DFT results

[HSE06 hybrid DFT] BaPd2Ga (R-3m, No. 166): volume of the unit cell (hexagonal axes) = 286.2 Å³, number of formula units Z = 3, volume per atom = 23.85 Å³
[r²SCAN+rVV10] Sr2Ga2Ge2O (P6_3/mmc, No. 194): unit cell volume (Z = 2) = 299.6 Å³